With a switching path (energies and Berry phases in r2SCAN+rVV10), we obtain for TiO(OH)2 [Ima2] an ideal switching field of 5.6 MV/cm.